orthorhombic rubidium copper vanadium telluride RbCu2VTe4 [No. 40], temperature: 600, bands: hse06, doping: 19
functional: Boltzmann transport at a constant relaxation time (r²SCAN's bands fitted to HSE06's, with spin-orbit coupling)
n-type Seebeck coefficient S (10¹⁹ cm⁻³, 600 K, CRTA): -517 μV K⁻¹
transport effective mass at an electron density of 10¹⁹ cm⁻³ and 600 K: 3.14 m0
Fermi surface complexity factor at an electron concentration of 10¹⁹ cm⁻³ and 600 K: 0.8
(S²σ)_max for electron doping (CRTA, τ = 10 fs, T = 600 K): 14.7 μW/(cm K²)
doping-optimised n-type power factor along the most favourable axis at 600 K for a 10 fs scattering time: 27.0 μW/(cm K²)
best-to-worst-axis S²σ ratio at 600 K, at the electron concentration that maximises the best-axis S²σ: 3.2